Simulation summary

r²SCAN+rVV10 gives the lithium lanthanum indium telluride Li2LaInTe4 (I-42m, #121) a volume of 30 Å³/atom.

LAK predicts that AlB2-type NbB2 (P6/mmm) (at 8 GPa) has a volume of 9 Å³/atom.

DFT-PBEsol gives Th4SbTe3 (Pm-3m, #221) a volume of 31 Å³/atom.

r²SCANh predicts that FrSrSb (P4/nmm) has a volume of 49 Å³/atom.